Calculated properties

According to a learned potential (on structures that it relaxed and DFT didn't), the iron aluminum vanadium oxide FeAl2VO6 [R3, No. 146] (ion: Cu, by: interstitial, directions: 1) has a migration barrier for interstitial Cu along the easiest path, by a learned potential of 1.81 eV.